First-principles data

La2ZrCu in Cmmm was studied in DFT-r2SCAN, where its nearest-neighbour Cu–Cu distance equals 2.58 Å, its nearest-neighbour Zr–Cu distance equals 2.75 Å and its nearest-neighbour La–Cu distance equals 2.95 Å.